With r²SCAN, we obtain for hexagonal LaMg3N3 (No. 187) a volume of the unit cell of 93.45 Å³ and a number of atoms in the cell of 7.
Calculations on tetragonal VMnN (No. 109) with GGA-PBE (remark: doubtful) yield a volume of the unit cell (12 atoms) of 122.7 Å³.
Calculations on triclinic Zr15ReO32 (No. 1) with r²SCAN yield a volume of the unit cell of 541.0 Å³ and a number of atoms in the cell of 48.
With r2SCAN+D3(BJ), we obtain for 3R-Ta2CS2 a volume of the unit cell (hexagonal axes) of 237.2 Å³ and a number of formula units Z of 3.
With GGA-PBEsol, we obtain for rhombohedral CuTeBiSe (No. 160) a volume of the unit cell (hexagonal axes) of 360.0 Å³ and a number of atoms in the cell of 12.
Calculations on hexagonal Mg4PBr5 (No. 189) with r²SCAN yield a volume of the unit cell of 281.5 Å³ and a number of atoms in the cell of 10.
Calculations on B1 TiC with PET-OMat-S (machine-learned potential) yield a volume of the unit cell (8 atoms) of 81.60 Å³.
Calculations on rhombohedral IrCo (No. 166) with GGA-PBE yield a volume of the unit cell (hexagonal axes, Z = 3) of 77.58 Å³.
Calculations on body-centered cubic Mo with LAK yield a volume of the unit cell of 32.64 Å³ and a number of atoms in the cell of 2.
With GGA-PBE, we obtain for trigonal HfSi3C4 (No. 156) a volume of the unit cell (Z = 2) of 189.1 Å³.
With HSE06+D3(BJ), we obtain for rock-salt ZnO (Fm-3m) a volume of the unit cell of 76.01 Å³ and a number of formula units Z of 4.
With r²SCAN, we obtain for rhombohedral Y2SnSe4 (No. 166) a volume of the unit cell (hexagonal axes) of 611.5 Å³ and a number of atoms in the cell of 21.